Formula & Symmetry & Functional & Remark & Result \\
\hline
Cd$_{5}$HgS$_{4}$Te$_{2}$ & P1 & Stillinger-Weber (force field) & - & volume of the conventional unit cell 331.2 Å³; number of atoms in the cell 12 \\
Mg$_{2}$GeS$_{4}$ & I$\bar{4}$2m & DFT (PBEsol) & - & cell volume V 331.0 Å³; number of formula units Z 2; volume per atom 23.64 Å³ \\
Cs$_{2}$BiSbN$_{2}$ & Cm & DFT (r2SCAN) & - & cell volume V (12 atoms) 449.4 Å³ \\
Y$_{2}$Rh & C2/m & DFT (r2SCAN) & - & volume of the unit cell (Z = 4) 306.8 Å³ \\
AgBe2InSe4 & I-4 & hybrid DFT (HSE06) & - & unit cell volume (16 atoms) 348.2 Å³ \\
Bi$_{3}$Sb$_{2}$Te & P$\bar{3}$m1 & PET-OMat-S (machine-learned potential) & doubtful: it relaxed to a cell whose proportions differ from the given one's by over 8% & unit cell volume (6 atoms) 197.4 Å³; volume per atom 32.90 Å³ \\
HfSnO4 & Pnc2 & hybrid DFT (HSE06) & - & unit cell volume (Z = 2) 144.6 Å³; volume per atom 12.05 Å³ \\
wurtzite CdS & - & DFT (PBEsol) & - & cell volume (4 atoms) 99.65 Å³; volume per atom 24.91 Å³ \\
SbAsP$_{6}$ & R3 & r2SCAN+D4 & - & volume of the conventional unit cell (hexagonal axes, 24 atoms) 516.7 Å³ \\
RuRhAgTi & F$\bar{4}$3m & DFT (LDA) & - & unit cell volume (16 atoms) 228.3 Å³ \\
Cu$_{2}$ZrSb$_{2}$ & P$\bar{3}$m1 & DFT (PBEsol) & - & unit cell volume (5 atoms) 99.99 Å³; volume per atom 20.00 Å³ \\
CaLaNi & Cmcm & DFT (r2SCAN) & - & unit cell volume (Z = 4) 353.2 Å³ \\
PdAlCl$_{6}$ & P$\bar{1}$ & PET-OMAD-S (machine-learned potential) & - & unit cell volume (Z = 1) 163.3 Å³; volume per atom 20.41 Å³ \\
Ca$_{2}$BiO$_{4}$ & Pbam & DFT (r2SCAN) & - & volume of the conventional unit cell (Z = 2) 200.2 Å³ \\
Nb$_{5}$O$_{12}$ & C2 & CHGNet 0.3.0 (machine-learned potential) & doubtful: it relaxed to a cell whose proportions differ from the given one's by over 8% & unit cell volume (34 atoms) 568.8 Å³; volume per atom 16.73 Å³ \\
RhPtSi & P4/nmm & DFT (r2SCAN) & - & unit cell volume (Z = 2) 88.98 Å³; volume per atom 14.83 Å³ \\
Ge$_{3}$Hf$_{3}$N$_{8}$ & P$\bar{6}$ & DFT (PBEsol) & - & unit-cell volume (14 atoms) 204.2 Å³ \\
BaZrO$_{3}$ & I4/mcm & MACE-MPA-0+D3(BJ) (machine-learned potential) & - & cell volume 303.0 Å³; number of atoms in the cell 20 \\
CaTl$_{2}$Bi$_{2}$ & I4/mmm & PET-MAD-S 1.6 (machine-learned potential) & - & conventional cell volume (10 atoms) 336.3 Å³ \\
Ti$_{3}$AlCu$_{12}$ & Fmm2 & DFT (PBEsol) & - & unit cell volume 785.1 Å³; number of atoms in the cell 64; volume per atom 12.27 Å³ \\
Ga$_{2}$Al$_{4}$N$_{5}$P & P3m1 & PET-OMat-S (machine-learned potential) & - & unit cell volume (12 atoms) 147.3 Å³; volume per atom 12.28 Å³ \\
Pd$_{4}$HgZn$_{2}$Sn & P4/mmm & DFT (r2SCAN) & - & cell volume (16 atoms) 253.9 Å³; volume per atom 15.87 Å³ \\
C2H12Ga2N2 & P21/c & HSE06+D3(BJ) & - & unit cell volume (Z = 2) 339.3 Å³ \\
Sr$_{2}$CuHfSe$_{5}$ & Cmc2$_{1}$ & r2SCAN+rVV10 & - & volume of the conventional unit cell 885.2 Å³; number of formula units Z 4 \\
sinoite (Si$_{2}$ON$_{2}$) & - & vdW-DF3-opt2 & - & cell volume V 239.0 Å³; number of formula units Z 4 \\
Ca$_{2}$PtNiGe$_{2}$ & P$\bar{4}$m2 & hybrid DFT (HSE06) & - & cell volume 122.3 Å³; number of formula units Z 1 \\
CuAlSnGeN$_{4}$ & I$\bar{4}$ & DFT (r2SCAN) & - & volume of the unit cell (16 atoms) 189.8 Å³ \\
Mo$_{5}$Ag$_{3}$ & Cmm2 & DFT (r2SCAN) & - & unit cell volume (Z = 2) 258.9 Å³ \\
Cu$_{4}$GeSiO$_{8}$ & I$\bar{4}$ & DFT (PBEsol) & - & unit cell volume 321.8 Å³; number of formula units Z 2 \\
NbPbS$_{2}$ & P6$_{3}$/mmc & DFT (r2SCAN) & - & unit cell volume (8 atoms) 176.2 Å³ \\
Cd(SCN)$_{2}$ & P2$_{1}$/c & DFT (r2SCAN) & - & cell volume V (Z = 2) 279.4 Å³ \\
LaTiGe & P4/nmm & DFT (PBE) & - & unit cell volume (6 atoms) 143.6 Å³ \\